LaNi5As3 (space group Cmcm) / r2SCAN meta-GGA / density 8.19 g/cc / energy above the convex hull of competing phases -31 meV per atom / cohesive energy 4.61 eV/atom / D(E$_F$) 0.71 per eV per atom
cubic ZnS / r2SCAN meta-GGA / density 4.13 g/cc / energy above the convex hull of competing phases -599 meV per atom / cohesive energy 3.19 eV/atom; vs experimental value: density 4.09 g/cm³ (sphalerite), cohesive energy 3.17 eV per atom (sphalerite)